Compound; Space group; Functional; Result
InScN2; Pmma; SCAN+rVV10; "volume of the conventional unit cell 112.0 Å³; number of atoms in the cell 8"
RuTlO4; P2_1/c; DFT (r2SCAN); "volume of the conventional unit cell 291.6 Å³; number of atoms in the cell 24"
alpha-tin(II) oxide; -; r2SCAN+rVV10; volume of the conventional unit cell (4 atoms) 68.64 Å³
zinc monoselenide; R3m; hybrid DFT (HSE06); volume of the conventional unit cell (hexagonal axes, Z = 18) 834.0 Å³
Pt2Au; Immm; DFT (r2SCAN); "volume of the conventional unit cell (6 atoms) 95.92 Å³; volume per atom 15.99 Å³"
CaAu2; P63/mmc; DFT (r2SCAN); "volume of the conventional unit cell 135.6 Å³; number of formula units Z 2"
MoReW2S7Se; Pm; PBE+D3(BJ); volume of the conventional unit cell (Z = 1) 210.7 Å³
VW3GeSi7; Imm2; SevenNet-0 (machine-learned potential); "volume of the conventional unit cell 328.9 Å³; number of formula units Z 2"